Computed values

Task: estimate the MACE-MPA-0 (machine-learned potential) result for GaNi [Cmcm].
Answer: cell volume V 102.6 Å³ and number of atoms in the cell 8

Q: What does HSE06 give for K15Sc7Ir8O30 [C2/m]?
A: The cell volume V (Z = 2) is 1574 Å³.

Task: estimate the PBEsol result for AlN.
Answer: cell volume V (4 atoms) 42.14 Å³

Q: What does PBEsol give for Fe13Ge2 [P-1]?
A: The cell volume V (Z = 1) is 167.7 Å³ and the volume per atom is 11.18 Å³.

Q: What does rSCAN give for Al [I4/mmm]?
A: The cell volume V (2 atoms) is 31.92 Å³.

Task: estimate the r2SCAN+U+rVV10 result for VSnO4 [I41md].
Answer: cell volume V 261.4 Å³, number of formula units Z 4 and volume per atom 10.89 Å³

Q: What does PBEsol give for A15 Nb3Sb?
A: The cell volume V is 143.6 Å³ and the number of formula units Z is 2.

Q: What does PBEsol give for AlGaIn4N6 [P3m1]?
A: The cell volume V is 167.1 Å³, the number of formula units Z is 1 and the volume per atom is 13.93 Å³.

Task: estimate the MEAM (force field) result for Ni3Fe2Mn [P2/m].
Answer: cell volume V (Z = 1) 69.40 Å³

Task: estimate the PBEsol result for InAs.
Answer: cell volume V 225.7 Å³, number of atoms in the cell 8 and volume per atom 28.21 Å³

Task: estimate the MS2 result for pyrite-type NiS2 [Pa-3].
Answer: cell volume V (12 atoms) 184.4 Å³

Task: estimate the PET-OMAD-S (machine-learned potential) result for IrZn2Ti [P4/mmm].
Answer: cell volume V (Z = 1) 56.28 Å³